DFT results

Compound	Space group	Case	Theory	Remark	Result
2H-YCuO2	P63/mmc	-	DFT-r2SCAN	-	specific heat capacity at 300 K 0.442 J/g·K
Im-3m Nb(100) on P63/m Si3N4(10-10), fit 3	-	-	r²SCAN+rVV10	this method failed a lab check: work of separation	W_sep 3.35 J m⁻²
orthorhombic Fe2CaO4	Cmcm, orthorhombic	-	r²SCAN+U	-	electron effective mass me* along the b direction 3.0 m₀; electron m* (∥ a) 5.1 m₀; me*[001] 7.2 m₀
cubic Co2AgSe4	Fd-3m, cubic	-	DFT-r2SCAN	-	average QTAIM charge of Ag 0.31 e; average QTAIM charge of Co 0.58 e; average QTAIM charge of Se -0.37 e
tetragonal Ag3Ba2Se2S2	I4/mmm, tetragonal	-	r²SCAN+rVV10	-	modulus of rigidity 20.6 GPa; Young's modulus of elasticity 54.5 GPa; Poisson ratio (ν) 0.32; theoretical density 6.15 g/cm³; inverse volume compressibility 48.2 GPa; AU 1.7
triclinic Ti3HfCa4Si4O20	P-1, triclinic	gap: G0W0, wavelength: 266, thickness: 500	DFT-r2SCAN	-	computed EP at the smallest direct gap 0.00 eV
tetragonal BaB8	P4/mmm, tetragonal	-	DFT-r2SCAN	-	atomic volume 11.3 Å³/atom
monoclinic Co3Sc6AsP2	C2, monoclinic	7.5 GPa	DFT-r2SCAN	-	computed band gap 0.00 eV
tetragonal Pd3IrY4	P4/mmm, tetragonal	-	DFT-r2SCAN	-	DOS at the Fermi level (SOC included) 0.56 per eV per atom
melt-quenched amorphous Si0.35N0.33H0.21C0.11 (ρ = 2.658 g/cm³)	-	-	r²SCAN+rVV10	a learned potential made the glass; this method failed its lab check; its conductivities tend to be low	kAF (T = 600 K) 1.45 W/mK
triclinic Na2H4NiSe2O10	P-1, triclinic	-	LDA+U	-	computed largest energy gap near the Fermi level 3.251 eV; computed energy separation between the highest filled and lowest empty states 3.251 eV
tetragonal Pd2NiCu3O6	I4_122, tetragonal	-	DFT-r2SCAN	-	K0 178 GPa